Simulation summary

Within DFT (r2SCAN), Rh4Bi4Se3S (R3) (+0.8% uniaxial strain along [11-20]) is found to have a c-axis length of 10.95 Å, a density of 10.02 g/cc, a mean nearest-neighbour distance of 2.580 Å, a d_min(Se–first shell) of 2.546 Å, a longest Se–X distance (X = first-shell neighbor) of 2.748 Å and a mean transverse normal strain of -0.215 %.